compound; symmetry; case; method; result
Li2AgSn2; I41/amd; wavelength: 633, thickness: 10; GGA-PBEsol; color coordinate difference a* − b* 14
RuTaP; P-62m; -; r²SCAN; "density 12.33 g/cm3; energy relative to the most stable decomposition products 92 meV atom⁻¹; cohesion energy 6.63 eV/atom; total DOS at the Fermi energy 0.69 per eV per atom"
Rh3Ir; Pm-3m; -; GGA-PBE; "mean density of states in a window of roughly ±0.4 eV centred on E_F 1.322 states/eV per atom; enthalpy of mixing ΔH_mix with respect to pure Fm-3m iridium and Fm-3m rhodium 1.089 meV atom⁻¹"
2H-TaLiS2; -; -; r2SCAN+rVV10; net spin moment 0.00 Bohr magnetons per atom
Ni2N; P4/mmm; -; r²SCAN; bulk modulus K 248 GPa
Pd2CaCsH4; P4/mmm; -; r²SCAN; "phonon-limited resistivity at 300 K along the most conductive direction (r2SCAN) 5.01 μΩ cm; r2SCAN electrical resistivity anisotropy ratio (max/min) 9.16; phonon-limited resistivity at 77 K from the Ziman formula (r2SCAN) 0.56 μΩ cm; temperature coefficient of the phonon-limited resistivity at 300 K 0.71 % per K; τ_Drude (300 K, r2SCAN) 26.6 fs; r2SCAN plasma frequency 5.08 eV"
HfSiC2; R3m; +1% uniaxial strain along [0001]; MACE-MPA-0 (machine-learned potential); "energy relative to the unstrained structure 0.881 meV atom⁻¹; σ_uniaxial (tensile > 0) 2.054 GPa"
Al3Au; P6_3/mmc; -; GGA-PBEsol; mean density of states in a window of roughly ±0.2 eV centred on E_F 0.447 states/eV per atom